DFT results

Task: estimate the r²SCANh result for KLi3Lu4Si4O16 [P1].
Answer: cell volume V 341.6 Å³ and number of formula units Z 1

Task: estimate the HSE06 result for FrRbAg₂Te₂ [P-3m1].
Answer: conventional cell volume 223.9 Å³, number of atoms in the cell 6 and volume per atom 37.32 Å³

Task: estimate the LDA result for Mn₂AuSi [P4/mmm].
Answer: unit cell volume (Z = 1) 49.83 Å³

Q: What does MACE-MPA-0 (machine-learned potential) give for Cd₆Te₅Se [I222]?
A: The unit-cell volume is 750.3 Å³ and the number of formula units Z is 2.

Task: estimate the PET-OMat-S (machine-learned potential) result for L12 PtFe₃ [Pm-3m].
Answer: volume of the unit cell 52.23 Å³ and number of formula units Z 1

Task: estimate the HSE06 result for UMn2Ge2 [I4/mmm] (remark: doubtful).
Answer: unit cell volume 194.9 Å³, number of atoms in the cell 10 and volume per atom 19.49 Å³

Task: estimate the r2SCAN result for NbMn [Pm-3m].
Answer: cell volume V 28.40 Å³ and number of formula units Z 1

Task: estimate the r2SCAN result for hexagonal Laves phase zirconium dialuminide.
Answer: volume of the conventional unit cell (Z = 4) 210.6 Å³